First-principles data

formula & symmetry & system & method & remark & directionally averaged κ$_{L}$ at 300 K (BTE, r2SCAN+U) [W m-1 K-1] & lattice thermal conductivity along the least conductive direction at 300 K (r2SCAN+U) [W m-1 K-1] & maximum-to-minimum directional phonon thermal conductivity ratio at 300 K from r²SCAN+U \\
\hline
indium vanadium oxide (In$_{3}$VO$_{6}$) & Ia-3 & temperature: 300 & Boltzmann equation in r2SCAN+U & without scattering by spins & 2.06 & 2.06 & 1 \\